{"formula": "SnAuGd", "sg": "P63mc", "xc": "r²SCAN", "mean Gd Bader volume [Å³]": 18.5, "mean Au Bader volume [Å³]": 27.6, "mean Sn Bader volume [Å³]": 25.7}
{"formula": "CoMnY2Si2C (20-1)", "sg": "Cm", "case": "C termination above Y and Mn", "xc": "r²SCAN", "work function [eV]": 3.69}
{"formula": "La2AuSn", "sg": "P21/m", "xc": "r²SCAN", "principal component of the electric field gradient at the tin site [×10²¹ V/m²]": 6.28, "quadrupole asymmetry parameter for tin": 0.98}
{"formula": "α-BaCu2Se2(001) covered by tetragonal Ag2BaGeS4(110)", "xc": "r²SCAN+rVV10", "work of interfacial separation [J/m2]": 1.27, "shortest distance across the interface [angstrom]": 2.21, "dipole-induced potential shift at the interface [eV]": -0.781}
{"formula": "Ni4O(PO4)2", "sg": "P21/c", "xc": "a test of r²SCAN+U's magnetic order (no splitting calculated)", "remark": "not an altermagnet", "average altermagnetic spin splitting (HSE06) [eV]": 0.000}
{"formula": "monoclinic Cu2GeSe3(010) covered by cubic Si(110)", "xc": "r²SCAN+rVV10", "work of interfacial separation [J/m2]": 2.16, "shortest distance across the interface [angstrom]": 2.24, "dipole-induced potential shift at the interface [eV]": -0.0867}
{"formula": "Rb4GeBr6", "sg": "R-3c", "xc": "r²SCAN with spin–orbit coupling", "VB spin splitting [meV]": 0.00, "linear-in-k valence-band spin-splitting parameter [eV Å]": 0.00, "conduction-electron spin splitting [meV]": 0.00, "conduction-band spin-splitting coefficient α [eV Å]": 0.00}
{"formula": "Ca2RbCsAs2", "sg": "P4mm", "xc": "HSE06", "calculated smallest direct gap [eV]": 2.260}
{"formula": "GaKH2", "sg": "Cmcm", "case": "holes", "xc": "HSE06 with spin–orbit coupling", "900 K Seebeck coefficient when doped to 1e+18 carriers per cubic centimeter [uV/K]": 699, "900 K Seebeck coefficient when doped to 1e+19 carriers per cubic centimeter [uV/K]": 500, "900 K Seebeck coefficient when doped to 1e+20 carriers per cubic centimeter [uV/K]": 300, "900 K Seebeck coefficient when doped to 1e+21 carriers per cubic centimeter [uV/K]": 88}
{"formula": "Al2Cu2Te3Se", "sg": "C2", "xc": "r²SCAN+rVV10", "compression modulus [GPa]": 62}
{"formula": "amorphous Te82Ag18", "xc": "r²SCAN+rVV10", "remark": "a learned potential made the glass; this method failed its lab check; its conductivities tend to be low", "diffuson thermal conductivity (Allen-Feldman) at 300 K [W/mK]": 0.175, "thermal diffusivity D at T = 300 K [mm²/s]": 0.137}
{"formula": "BaSi2P2", "sg": "P42mc", "case": "phosphorus vacancy (V_P)", "xc": "r²SCAN with HSE06 band edges", "number of unpaired electrons in the +1 charge state": 0.00, "number of unpaired electrons in the 0 charge state": 1, "number of unpaired electrons in the -1 charge state": 0.00}
{"formula": "Sn2Rh2La", "sg": "I4/mmm", "xc": "r²SCAN", "mean La Bader volume [Å³]": 23.3, "mean Rh Bader volume [Å³]": 21.4, "mean Sn Bader volume [Å³]": 22.3}
{"formula": "PtZr2Si2", "sg": "P4/mbm", "xc": "PBEsol", "near-Fermi-level density of states (DOS, window half-width ≈ 0.2 eV) [states/eV per atom]": 0.475, "G_Hill [GPa]": 94.66, "Young's modulus (Voigt–Reuss–Hill average) [GPa]": 241.2, "elastic tensor component C11 [GPa]": 295.5, "elastic tensor component C12 [GPa]": 116.3, "elastic tensor component C13 [GPa]": 136.9}
{"formula": "CsCl-type SrS", "xc": "HSE06 with spin-orbit coupling", "signed inversion gap at the HSE06 level (positive if normal, negative if inverted) [eV]": 2.85, "bandgap calculated using HSE06 with SOC [eV]": 2.74, "topologically nontrivial band gap calculated with HSE06 [eV]": 0.00}
{"formula": "Si0.967W0.033C", "sg": "F-43m", "case": "substitutionally disordered alloy", "xc": "r²SCAN", "formation energy [eV per atom]": -0.23}